Calculated properties

| Crystal | Symmetry | System | Method | Remark | Result | measured |
|---|---|---|---|---|---|---|
| TaGe | No. 71 | - | r²SCAN | - | density of states at the Fermi energy 0.21 per eV per atom | - |
| Cs₂LiBiCl₆ | No. 225 | on the lattice of Cs2LiInCl6 | PET-OMAD-S (machine-learned potential) | - | B_0 33 GPa | - |
| filled skutterudite LaRu₄As₁₂ | No. 204 | - | r²SCAN | - | density of states at the Fermi energy 0.40 per eV per atom | - |
| cubic Ni₃Ge(111)/fcc Ni(111) interface | - | - | r²SCAN+rVV10 | - | interfacial work of separation 4.45 J/m²; shortest distance across the interface 2.47 Å; junction contact potential 0.121 eV | - |
| Ba3In2As4 | Pnnm | - | r²SCAN+rVV10 | - | centroid of the occupied As 4s PDOS (E_VBM = 0) -9.87 eV; As 4p electron count per atom (filled states) 4.4; centroid of the occupied As 4p PDOS (E_VBM = 0) -1.68 eV | - |
| Ba₂PAt | No. 166 | - | r²SCAN+rVV10 | - | energy above hull (E_hull) 0.0 meV atom⁻¹; density 5.21 g/cc; formation energy with SOC -1.555 eV/atom | - |
| TlSrSeI | No. 160 | - | r²SCAN+rVV10 | - | average QTAIM charge of Tl 0.54 e; average QTAIM charge of Sr 1.50 e; average QTAIM charge of Se -1.27 e; average QTAIM charge of I -0.77 e | - |
| Ta7In | Fm-3m | - | r²SCAN | - | E_form 0.16 eV/atom | - |
| zincblende magnesium sulfide | - | Sᵢ defect, in the growth that favours it most | r²SCAN with HSE06 band edges | - | formation energy at the VBM for charge state +3 0.13 eV; formation energy at the VBM for charge state +2 -0.17 eV; formation energy at the VBM for charge state +1 0.69 eV; formation energy at the VBM for charge state 0 1.56 eV; formation energy at the VBM for charge state -1 5.84 eV; formation energy at the VBM for charge state -2 9.30 eV | - |
| TiGe2O6 | C2/c | interstitial Ti | r²SCAN with HSE06 band edges | further charges may be stable | no. of unpaired e⁻ (charge +4) 0.00; no. of unpaired e⁻ (charge +3) 1; no. of unpaired e⁻ (charge +2) 0.00 | - |
| Rb2AgCl7 | C2/m | - | r²SCAN+rVV10 | - | hole effective mass along a direction 20° from [101] 1.1 m_0; hole effective mass along [101̄] 2.8 m_0; m*_h,b 5.1 m_0 | - |
| MgBe₂Te₃ | No. 9 | V_Mg defect | HSE06 | further charges may be stable | (-/2-) defect level above the top of the valence band 1.03 eV; (-/2-) defect level below the bottom of the conduction band 1.72 eV | - |
| bilayer NbTe4I | - | - | r²SCAN+rVV10 | this method failed a lab check: work of separation | work of adhesion 0.282 J/m² | - |
| TmCoSi | No. 62 | - | r²SCAN | - | ρλ figure of merit along the worst transport axis 38.1 ×10⁻¹⁶ Ω m² | - |
| (111) LiIn₂GaF₆ surface | No. 225 | - | r²SCAN | - | surface ionisation energy 5.21 eV | - |
| Fe₂CrO₅ | No. 63 | - | r²SCAN+U | - | m*_h,b 2.7 m_0; hole effective mass along the c axis 4.9 m_0; m*_h,a 8.2 m_0 | - |
| rutile MgF2 | P42/mnm | O on F's site, in the growth that favours it most | r²SCAN with HSE06 band edges | - | formation energy at the VBM for charge state +3 0.14 eV; formation energy at the VBM for charge state +2 0.21 eV; formation energy at the VBM for charge state 0 1.57 eV; formation energy at the VBM for charge state -1 6.73 eV | - |
| La₂UN₄ | No. 55 | - | r²SCAN | - | La 5d electron count per atom (filled states) 1.5; centroid of the occupied La 5d PDOS (E_VBM = 0) -2.14 eV; La 4f electron count per atom (filled states) 0.2; centroid of the occupied La 4f PDOS (E_VBM = 0) -1.53 eV; U 6d electron count per atom (filled states) 2.0; centroid of the occupied U 6d PDOS (E_VBM = 0) -2.64 eV | - |
| Mg₂NiO₃ | No. 71 | -1.5% uniaxial strain along [100] | PBE0-1/3 | - | maximum zone-centre vibrational frequency of the computational cell 601.0 cm^-1; maximum spin magnetic moment on a single atom 1.755 μB; E_strain 2.158 meV atom⁻¹; stress along the uniaxial loading direction (positive for tension) -5.109 GPa | - |
| NaFeSO₄F | No. 2 | H_O defect (site 4 of 4), 1 in 16 | mBEEF | - | net spin magnetization integrated over the cell 1 μB; maximum spin magnetic moment on a single atom 3.690 μB | - |
| scandium oxysulfide (Sc₂O₂S) | No. 194 | - | a fit to the RPA's screening (on r²SCAN's bands) | - | range-separation parameter 1.43 Å⁻¹ | - |
| cubic Laves phase ZrCo₂ | - | - | r²SCAN | - | B_0 165 GPa | bulk modulus = 153 GPa |
| CdBe₂Se₃ | No. 43 | - | r²SCAN | - | stiffness coefficient c11 120 GPa; stiffness coefficient c12 31.9 GPa; stiffness coefficient c13 51.7 GPa; stiffness coefficient c22 125 GPa; stiffness coefficient c23 51.2 GPa; stiffness coefficient c33 94.0 GPa | - |
| Fe₂Co₂Al | No. 166 | - | r²SCAN | - | Fe 3d electron count per atom (filled states) 6.7; band center ε_3d − E_F of occupied Fe states -2.98 eV; Co 3d electron count per atom (filled states) 7.8; band center ε_3d − E_F of occupied Co states -2.65 eV; Al 3p electron count per atom (filled states) 2.8; band center ε_3p − E_F of occupied Al states -3.98 eV | - |